We ran r²SCAN on bismuth titanium niobate (Bi3TiNbO9) [P21, no. 4] and found that its bulk modulus (K) is 74.1 GPa.

We ran r²SCAN on Ti2SiAs3 [P-4m2] and found that its elastic constant C11 is 239 GPa, its elastic constant C12 is 89.4 GPa, its elastic constant C13 is 53.5 GPa, its elastic constant C33 is 270 GPa, its elastic constant C44 is 47.8 GPa and its elastic constant C66 is 123 GPa.

When Cd vacancy in CdSc2Se4 [Fd-3m] (in the growth that favours it most) is calculated with r2SCAN+rVV10 with HSE06 band edges (remark: further charges may be stable), the ΔE_f(q = +2) with the Fermi energy at the VBM is 1.49 eV, the ΔE_f(q = +1) with the Fermi energy at the VBM is 2.54 eV and the ΔE_f(q = -2) with the Fermi energy at the VBM is 2.39 eV.

When Fr2NaIrF6 [Fm-3m, no. 225] is calculated with r²SCAN, the electric field gradient V_zz at Fr is 0.00 ×10²¹ V/m², the electric field gradient V_zz at Na is 0.00 ×10²¹ V/m², the electric field gradient V_zz at Ir is 0.00 ×10²¹ V/m², the electric field gradient V_zz at F is 15.8 ×10²¹ V/m² and the asymmetry parameter η of the F EFG tensor is 0.00.

When ordered Cd0.5Zn0.5Se [Pmc21, no. 26] is calculated with HSE06, the lowest Γ-point phonon frequency excluding acoustic modes (imaginary reported as negative) is 39.46 cm-1.

When K2Ag2BaCl6 [C2/m, no. 12] is calculated with r2SCAN+rVV10, the electron effective mass m* parallel to the reciprocal axis a* is 0.43 m0, the electron effective mass along [010] is 0.54 m0 and the electron mass parallel to the c-axis is 0.61 m0.

When holes in the valence band of SrMgB2O5 [P21/c, no. 14] is calculated with HSE06 + SOC (remark: The holes are so heavy that they may hop rather than move in bands, which the calculation assumes), the S (300 K, doping 1e+18 cm⁻³) is 705 μV K⁻¹, the S (300 K, doping 1e+19 cm⁻³) is 507 μV K⁻¹, the S (300 K, doping 1e+20 cm⁻³) is 309 μV K⁻¹ and the S (300 K, doping 1e+21 cm⁻³) is 119 μV K⁻¹.

When KAlSb4 [Pnma, no. 62] is calculated with r2SCAN+rVV10, the elastic constant C44 is 18.3 GPa, the elastic constant C55 is 17.3 GPa and the elastic constant C66 is 19.9 GPa.

We ran r²SCAN on a La substitutional on Ca (LaCa) in CaRuZn [C2/m, no. 12] (1 in 12) and found that its density of states within about 0.4 eV of the Fermi energy is 0.608 states/eV per atom.

We ran r2SCAN+U on LiBiCu2O4 [P4/nmm, no. 129] and found that its electric field gradient V_zz at O is -5.88 ×10²¹ V/m², its asymmetry parameter η of the O EFG tensor is 0.27, its magnitude of the O quadrupole coupling constant is 3.64 MHz and its highest O NQR frequency is 1.08 MHz.

We ran r2SCAN+rVV10 on the (10-11) surface plane of KGdS2 [R-3m, no. 166] (terminated by a half-occupied layer of K over S) and found that its on-site magnetic moment μ of the outermost Gd atoms is 6.96 μ_B.

When Sr4Mn3O10 [Cmce] (at 300 K) is calculated with r2SCAN+U, the median mean free path of heat-carrying phonons is 7.1 nm, the median velocity of the phonons responsible for heat conduction is 2.8 km/s and the median τ_ph (heat carriers) is 2.6 ps.

When Sc6GaN7 [Immm, no. 71] is calculated with HSE06, the calculated bandgap energy is 1.28 eV.

When double perovskite NaNd2IrO6 is calculated with r²SCAN, the bulk modulus B is 126 GPa.

When magnesium metastannate (MgSnO3) [P21/m, no. 11] (+1.5% biaxial strain in the (001) plane) is calculated with MACE-MPA-0+D3(BJ) (machine-learned potential), the strain energy per atom is 2.732 meV/atom and the mean in-plane stress (negative in compression) is 2.099 GPa.

When NiPdZnGa [P4mm, no. 99] is calculated with r²SCAN, the nickel 3d density of states at the Fermi energy per eV per nickel atom is 0.59, the palladium 4d density of states at the Fermi energy per eV per palladium atom is 0.27, the zinc 3d density of states at the Fermi energy per eV per zinc atom is 0.009, the gallium 4s density of states at the Fermi energy per eV per gallium atom is 0.064 and the gallium 4p density of states at the Fermi energy per eV per gallium atom is 0.31.

We ran HSE06 + SOC on holes in the valence band of Ag2ZnIn2S5 [Cm, no. 8] and found that its maximum S²σ/τ at 300 K is 7.1 ×10¹⁰ W/(m K² s), its maximum S²σ/τ at 600 K is 13 ×10¹⁰ W/(m K² s) and its maximum S²σ/τ at 900 K is 18 ×10¹⁰ W/(m K² s).

We ran r²SCAN on ordered Mg2Sn0.5Ge0.5 [P4/mmm, no. 123] and found that its m_e* in the ab plane is 0.21 m0 and its electron mass parallel to the c-axis is 0.24 m0.

When CaAgBi [Pnma, no. 62] is calculated with r2SCAN+rVV10, the crystallographic density D_x is 7.57 g/cm^3, the crystal binding energy relative to isolated atoms is 3.28 eV atom⁻¹ and the total DOS at the Fermi energy is 0.004 per eV per atom.

When BaYAgTeSe2 [Cmcm, no. 63] is calculated with HSE06 + SOC, the intrinsic S at 900 K is 31 μV K⁻¹.

We ran r²SCAN on Mg2Ir3PdSn4 [P-4m2, no. 115] and found that its 400–700 nm absorption cross section per volume of a sphere in water in the small-particle limit is 19 μm²/μm³ and its 700–1350 nm absorption cross section per volume of a sphere in water in the small-particle limit is 5.4 μm²/μm³.

We ran r²SCAN on Mg3TiO2(BO3)2 [Pmc21, no. 26] and found that its calculated bandgap energy is 2.81 eV.

When BaAu2InSn [I-4m2, no. 119] is calculated with HSE06, the heat of formation is -0.57 eV atom⁻¹.

We ran rev-vdW-DF2 on an isolated sheet of BiSb3Te6 [Pm, no. 6] (2 layers) and found that its m_h* (harmonic average over directions) is 0.221 m0.